Calculated properties

* ZnCd3Te4 (P-43m): LDA cell volume (8 atoms) 252.5 Å³
* Ru6CoRh intermetallic (Pm-3, #200): r²SCAN cell volume (Z = 1) 109.3 Å³, volume per atom 13.66 Å³
* ScGa3Al2 intermetallic (P-3m1, #164): r²SCAN-L cell volume 102.7 Å³, number of atoms in the cell 6
* aluminum scandium nitride (AlSc4N5) (I4/m, #87): PET-MAD-S 1.6 (machine-learned potential) cell volume 214.6 Å³, number of formula units Z 2
* ScAlTe3 (R-3): PBEsol cell volume (hexagonal axes) 814.9 Å³, number of atoms in the cell 30
* Se (R-3, #148): r²SCAN+D3(BJ)+SOC cell volume (hexagonal axes) 493.1 Å³, number of atoms in the cell 18
* barium tin sulfide (Ba3SnS4) (Pm-3m, #221): r²SCAN cell volume 249.7 Å³, number of atoms in the cell 8
* scandium titanium platinum nitride (Sc2TiPtN) (P4/mmm, #123): r²SCAN cell volume 77.30 Å³, number of atoms in the cell 5
* scandium tungsten aluminum carbide (Sc2WAlC2) (P6_3/mmc, #194): r²SCAN cell volume 171.5 Å³, number of atoms in the cell 12
* cobalt silver silicide (CoAgSi2) (Pmn2_1, #31): MACE-MPA-0 (machine-learned potential) cell volume 119.7 Å³, number of atoms in the cell 8
* Ru2Si (P-62m): PBEsol cell volume 119.2 Å³, number of atoms in the cell 9
* MnCoNi (P3m1): MACE-MPA-0 (machine-learned potential) cell volume 32.84 Å³, number of formula units Z 1, volume per atom 10.95 Å³